Computed values

According to TASK, Ba2SiS4 (barium thiosilicate) [Ama2] has a calculated minimum direct band gap of 4.787 eV.